TlTaO₃ (space group Fd-3m, #227), temperature: 1200 / PET-MAD corrected by r2SCAN / linear thermal expansivity α averaged over 300–1200 K in molecular dynamics with a DFT-corrected ML force field: 8.6 ppm/K / highest minus lowest linear CTE along the crystallographic axes (300 to 1200 K, molecular dynamics with a DFT-corrected force field): 0.0 ppm/K / magnitude of the mean linear thermal expansion coefficient from 300 to 1200 K: 8.6 ppm/K